Compound	Space group	Method	Result
Cd2GeSiAs3P	P1, no. 1	PET-OMAD-S (machine-learned potential)	unit cell volume 188.7 Å³; number of formula units Z 1
Ti4AuInC2	P-6m2	HISS	unit cell volume 113.0 Å³; number of atoms in the cell 8
IrPt3	P4/mmm	r2SCAN meta-GGA	unit cell volume 60.32 Å³; number of atoms in the cell 4
GaLiS2	R3m, no. 160	SevenNet-0 (machine-learned potential)	unit cell volume (hexagonal axes) 248.8 Å³; number of formula units Z 3
PbYAsI2	P-6m2, no. 187	r²SCAN+rVV10	unit cell volume 225.1 Å³; number of formula units Z 1
GaCuHf	P-6m2, no. 187	DFT (PBEsol)	unit cell volume (Z = 2) 94.65 Å³
Cd3MgO4	Amm2, no. 38	PET-OMat-S (machine-learned potential)	unit cell volume 263.2 Å³; number of formula units Z 2
V5TaSe4	Cmmm, no. 65	r²SCAN+rVV10	unit cell volume (Z = 2) 337.8 Å³
B2 AlSc	Pm-3m, no. 221	r²SCAN+rVV10	unit cell volume 38.04 Å³; number of formula units Z 1; volume per atom 19.02 Å³
Zn3Mg3S2Se2Te2	P1, no. 1	PET-MAD-S 1.6 (machine-learned potential)	unit cell volume (Z = 1) 303.0 Å³
Cs2GeCl4Br2	I4/mmm, no. 139	r2SCAN meta-GGA	unit cell volume (18 atoms) 580.6 Å³
Zr2AlFeCa3SiO12	I-42d, no. 122	r²SCAN+U	unit cell volume (160 atoms) 1974 Å³; volume per atom 12.34 Å³
Ag5Li2F12	Pnnn, no. 48	r2SCAN meta-GGA	unit cell volume (Z = 2) 514.5 Å³
Ga2S3	C2/m, no. 12	r2SCAN meta-GGA	unit cell volume (20 atoms) 389.5 Å³; volume per atom 19.48 Å³
Ga4Ge2SeS	I-4, no. 82	SevenNet-0 (machine-learned potential)	unit cell volume 378.7 Å³; number of formula units Z 2
PbSnPd6Mg4	C2/m, no. 12	HISS	unit cell volume (24 atoms) 401.3 Å³
Zn4CdMgO6	P3m1, no. 156	r2SCAN meta-GGA	unit cell volume (12 atoms) 149.7 Å³
NbTa2Ti2C5	R3m, no. 160	r2SCAN meta-GGA	unit cell volume (hexagonal axes) 323.4 Å³; number of formula units Z 3
AlTi3	P6_3/mmc, no. 194	DFT (PBEsol)	unit cell volume 128.7 Å³; number of atoms in the cell 8
Ti2SiGe	P2/m	DFT (PBEsol)	unit cell volume 59.31 Å³; number of formula units Z 1
Hf3V2C3N2	I4/mmm	MACE-MPA-0 (machine-learned potential)	unit cell volume (Z = 2) 219.8 Å³
CuPt-ordered InAlP2	R3m	r²SCANh	unit cell volume (hexagonal axes) 274.8 Å³; number of formula units Z 3; volume per atom 22.90 Å³
Na3AsS4	R3c, no. 161	r2SCAN meta-GGA	unit cell volume (hexagonal axes, 48 atoms) 1055 Å³
Sn3W2O9	C2	r²SCANh	unit cell volume 402.6 Å³; number of formula units Z 2
thortveitite-type In2Si2O7	-	DFT (PBEsol)	unit cell volume (Z = 2) 265.2 Å³; volume per atom 12.05 Å³
PdIrP	P4/nmm, no. 129	r2SCAN meta-GGA	unit cell volume (Z = 2) 89.04 Å³
Bi2S2Te	I4/mmm	HISS	unit cell volume 270.7 Å³; number of formula units Z 2
Pd6Te3Se	R3	DFT (PBEsol)	unit cell volume (hexagonal axes) 604.9 Å³; number of formula units Z 3; volume per atom 20.16 Å³
ZrTi3Mn3Fe3Si2	P3m1	r2SCAN meta-GGA	unit cell volume 163.6 Å³; number of atoms in the cell 12
NbSe	P2_1/m, no. 11	r²SCAN+rVV10	unit cell volume 1423 Å³; number of atoms in the cell 68
RuMo	P-6m2, no. 187	DFT (PBEsol)	unit cell volume 28.57 Å³; number of formula units Z 1
GeSnO4	Cc	SevenNet-l3i5 (machine-learned potential)	unit cell volume (24 atoms) 472.8 Å³